Simulation summary

| Formula | Space group | Method | Result |
|---|---|---|---|
| cubic SrTl | Pm-3m, no. 221 | DFT (r2SCAN) | electronic density of states N(EF) with SO coupling 0.55 per eV per atom |
| Ti2Co2In | Immm | DFT (r2SCAN) | maximum sphere-projected spin moment 1.20 μ_B |